Calculated properties

Within r²SCAN, LiTeOF₅ (No. 2) is found to have a conventional cell volume (16 atoms) of 229.6 Å³.
HfV₂Ag₂ (No. 63) was studied in PBEsol, where its unit-cell volume equals 324.1 Å³ and its number of formula units Z equals 4.
Within r²SCAN+rVV10, zero-dimensional perovskite Cs₄PbBr₆ is found to have a unit-cell volume (hexagonal axes) of 2761 Å³ and a number of atoms in the cell of 66.
Within rigid-ion Morse (force field), TiSnO₄ (No. 109) is found to have a unit-cell volume of 269.4 Å³ and a number of atoms in the cell of 24.
Within r²SCAN, SiH4 (Cmcm) is found to have a volume of the unit cell of 150.0 Å³ and a number of atoms in the cell of 20.
CaF₂ (No. 225) was studied in TM, where its unit cell volume (12 atoms) equals 161.6 Å³.
Within TM, RbNa₂H₂F (No. 139) is found to have a unit cell volume (Z = 2) of 211.3 Å³.
TlMn₃O₆ (No. 8) was studied in r²SCAN+rVV10, where its unit cell volume (20 atoms) equals 281.6 Å³.
Within LDA, Cs3As (P63cm) is found to have a volume of the conventional unit cell of 1002 Å³ and a number of atoms in the cell of 24.
Within PBE, W₆MoN₇ (No. 8) is found to have a conventional cell volume (28 atoms) of 288.9 Å³ and a volume per atom of 10.32 Å³.
Within HSE06, MgScAg2 (P4/mmm) is found to have a volume of the conventional unit cell (4 atoms) of 77.65 Å³ and a volume per atom of 19.41 Å³.
GaAlTe₂ (No. 140) was studied in LAK, where its cell volume equals 516.2 Å³ and its number of atoms in the cell equals 16.